We ran DFT-r2SCAN on Al<sub>2</sub>Mg<sub>3</sub>B<sub>8</sub>O [R-3m] and found that its magnetic moment is 0.00 μB per formula unit.
When Al<sub>2</sub>AuBaGe [I4mm] is calculated with DFT-PBE, the magnetic moment is 0.00 μB per formula unit.
When Cs3Sb2Br9 [P-3m1] is calculated with r2SCAN+rVV10, the magnetic moment is 0.00 μB per formula unit.
When AlNdSi<sub>2</sub> [P-3m1] is calculated with HISS (remark: another spin order may be lower), the magnetic moment is 3.04 μB per formula unit.
We ran DFT (LDA) on Ga<sub>2</sub>Ta<sub>6</sub>Ge<sub>9</sub>As [C2] and found that its magnetic moment is 0.00 μB per formula unit.
We ran B1WC on Al<sub>2</sub>InVCa<sub>2</sub>S<sub>8</sub> [P-42m] (remark: another spin order may be lower) and found that its magnetic moment is 2.00 μB per formula unit.
We ran DFT-PBEsol on Ni<sub>5</sub>Pt<sub>2</sub>Mn<sub>3</sub> [Pmmm] (remark: another spin order may be lower) and found that its magnetic moment is 12.64 μB per formula unit.
We ran PBE+U on Mn<sub>2</sub>Ti<sub>2</sub>SrO<sub>9</sub> [Pmmn] (remark: another spin order may be lower) and found that its magnetic moment is 6.01 μB per formula unit.